Calculated properties

r2SCAN meta-GGA gives Ca2IrN2 (space group I4/mmm) a theoretical SOC-corrected band gap of 0.00 eV. r2SCAN meta-GGA gives tetragonal In1 Ni2 Pt1 (space group P4/mmm) a theoretical SOC-corrected band gap of 0.00 eV. HSE06 hybrid DFT predicts that a random alloy of CuAl0.893B0.107Se2 (space group I-42d) has a theoretical SOC-corrected band gap of 2.28 eV. HSE06 hybrid DFT gives SrPtF5 (space group C2/c) a theoretical SOC-corrected band gap of 0.00 eV.